Computed values

Within DFT-PBE, ordered Al0.5Ga0.5P0.5As0.5 in I2_12_12_1, #24 is found to have a unit-cell volume of 355.2 Å³, a number of atoms in the cell of 16 and a volume per atom of 22.20 Å³.
Within DFT-PBEsol, In4GaAs5 in I-4 is found to have a unit-cell volume (20 atoms) of 539.8 Å³ and a volume per atom of 26.99 Å³.
Within mBEEF, rubidium sodium hydride (RbNa2H3) in Immm, #71 is found to have a unit-cell volume of 227.8 Å³ and a number of atoms in the cell of 12.
Y3CuAl5 in P-62m was studied in DFT (r2SCAN), where its unit-cell volume equals 182.4 Å³ and its number of atoms in the cell equals 9.